TaRuFeTl (F-43m) was studied in hybrid DFT (HSE06), where its cell volume V equals 245.5 Å³ and its number of atoms in the cell equals 16.
CsHTe (P21/m) was studied in hybrid DFT (HSE06), where its volume of the unit cell equals 247.7 Å³ and its number of formula units Z equals 2.
Within DFT (PBEsol), CSi7 (P-4m2) is found to have a volume of the unit cell of 138.5 Å³, a number of formula units Z of 1 and a volume per atom of 17.31 Å³.
CaPd5Au7 (Imm2) was studied in DFT (r2SCAN), where its unit cell volume equals 464.9 Å³ and its number of formula units Z equals 2.
V2MoCu (P4/mmm) was studied in HSE12s, where its volume of the unit cell equals 53.57 Å³ and its number of formula units Z equals 1.
TaWC2 (P4/mmm) was studied in DFT (PBE), where its conventional cell volume equals 43.44 Å³ and its number of formula units Z equals 1.
BaRuO3 (barium ruthenate) (P3m1) was studied in DFT (r2SCAN), where its conventional cell volume (10 atoms) equals 146.4 Å³.
V3P (I-4) was studied in PET-OMat-S (machine-learned potential), where its cell volume (32 atoms) equals 412.5 Å³ and its volume per atom equals 12.89 Å³.
Within DFT (r2SCAN), Ti3C2Al (P63/mmc) is found to have a cell volume V (12 atoms) of 152.0 Å³ and a volume per atom of 12.67 Å³.
Hf5Te2 (I4/mmm) was studied in r2SCAN+D4, where its cell volume equals 342.6 Å³ and its number of atoms in the cell equals 14.
Ca5Ga19Si (I4) was studied in DFT (r2SCAN), where its volume of the conventional unit cell (Z = 2) equals 990.0 Å³ and its volume per atom equals 19.80 Å³.
Within hybrid DFT (HSE06), Be2SSe (I-42d) is found to have a volume of the conventional unit cell (16 atoms) of 249.3 Å³.